First-principles data

[DFT-HSE06] Ba₂MgAsSb (Cmc2₁): computed electronic band gap = 1.4 eV
[r2SCAN+rVV10 shifted to the HSE06 gap] CsNaRuBr₆ (C2): refractive index at 17° from [001] at a wavelength of 589 nm = 2.03, real part of the refractive index at 589 nm with the electric field 20° off the a axis = 2.14, refractive index n_b at 589 nm = 2.27
[r2SCAN+rVV10] Re₂B₃ (R-3m): bulk modulus B_0 = 353 GPa
[rev-vdW-DF2] niobium pentaiodide (P2₁/c), S on the I site (SI) (site 2 of 5), 1 in 20 (remark: doubtful: it includes the strain energy of another functional's geometry): substitution energy E_sub = 0.9 eV
[r2SCAN + spin-orbit coupling] Bi₄Te₅S (Cm) (remark: The undoped crystal's own electrons and holes change the coefficient by 10 μV/K or more up to 10¹⁹ per cm³ at 300 K, up to 10²⁰ at 600 K and up to 10²⁰ at 900 K, and the second set's often at heavier doping and lower temperature too. Those values, of which some even have their sign reversed, hang on the gap, and on giving electrons and holes the same relaxation time. r2SCAN usually makes a gap too narrow. HSE06 gives these bands a gap of 0.04 eV): thermopower S at 300 K (undoped, direction of third-highest electrical conductivity) = 114 μV K⁻¹, thermopower S at 600 K (undoped, direction of third-highest electrical conductivity) = 204 μV K⁻¹, thermopower S at 900 K (undoped, direction of third-highest electrical conductivity) = 176 μV K⁻¹
[perturbation theory (r2SCAN)] Rb₂MgSiTe₄ (I-42m): ion-clamped dielectric constant passed to AMSET = 5.2
[DFT-r2SCAN] L10 NiPt (P4/mmm): electronic density of states N(E_F) with SO coupling = 1.00 per eV per atom, atomization energy per atom with SOC = 4.98 eV per atom
[r2SCAN + spin-orbit coupling] Ni₉Al₂Sn (P4/mmm): magnetocrystalline anisotropy energy per unit volume = -0.069 MJ/m³, E_MCA = -0.0074 meV per magnetic atom, spin-only saturation magnetization μ₀M_s = 0.18 T